{"formula": "InAlGa2Se6", "sg": "Cm", "xc": "DFT (LDA)", "volume of the unit cell (20 atoms) [Å³]": 456.2}
{"formula": "CuInS2", "sg": "#160", "xc": "WC", "volume of the unit cell (hexagonal axes, Z = 3) [Å³]": 253.0}
{"formula": "TiMoC2", "sg": "#166", "xc": "PET-OMat-S (machine-learned potential)", "volume of the unit cell (hexagonal axes) [Å³]": 123.0, "number of atoms in the cell": 12}
{"formula": "MgGa(CN2)N", "sg": "P3m1", "xc": "r2SCANh", "volume of the unit cell [Å³]": 71.52, "number of atoms in the cell": 6}
{"formula": "ZrSb", "sg": "P213", "xc": "DFT-r2SCAN", "volume of the unit cell (Z = 4) [Å³]": 182.6}
{"formula": "Na4Cu10S9", "sg": "#156", "xc": "DFT-r2SCAN", "volume of the unit cell (23 atoms) [Å³]": 400.0, "volume per atom [Å³]": 17.39}
{"formula": "K2HgTe2", "sg": "I4/mmm", "xc": "PBEsol+D3(BJ)", "volume of the unit cell (Z = 2) [Å³]": 406.8}
{"formula": "RuNiAl2", "sg": "#123", "xc": "DFT-r2SCAN", "volume of the unit cell (4 atoms) [Å³]": 50.33, "volume per atom [Å³]": 12.58}